First-principles data

* K2CrF4 (I4/mmm): r2SCAN+U total spin moment 0.00 μB per formula unit
* Ba2SbI (Fm-3m): r²SCAN net moment 0.00 μB/formula unit
* TeSeO4 (Ima2): r²SCAN net moment 0.00 μB/formula unit
* cobaltic oxide (Co2O3) (Pbcn): r2SCAN+U net moment 0.00 μB/formula unit
* LuY2P3 (P-3m1): r²SCAN magnetic moment per formula unit 0.00 μB
* VPtS4 (P2/m): rev-vdW-DF2 (remark: another spin order may be lower) total spin moment 1.04 μB per formula unit
* CeBC (Cmcm): r²SCAN net magnetic moment 0.00 μB/formula unit
* Sr2Bi2HfTa2O12 (Pc): r2SCAN+rVV10 magnetic moment 0.00 μB/formula unit
* P4O4Te2 (I-4): r2SCAN+rVV10 total magnetic moment 0.00 μB per formula unit
* CrAs2S4 (P-1): HSE magnetic moment 0.00 μB per formula unit
* CrRh2Te4 (C2/m): r²SCAN total spin moment per formula unit 0.00 μB
* Cs2NaMnH6 (P-3m1): r2SCAN+rVV10 (remark: another spin order may be lower) net moment per formula unit 2.0 μB
* Ra2BaTeO6 (Fm-3m): HSE net moment per formula unit 0.00 μB
* Zr3Ti2Sb3As (P63/mcm): r²SCAN magnetic moment per formula unit 0.00 μB
* ZrMo2Al4 (I4/mmm): r²SCAN total spin moment 0.00 μB per formula unit
* Cu5O2Cl6 (P-1): r2SCAN+rVV10 magnetic moment 0.00 μB/formula unit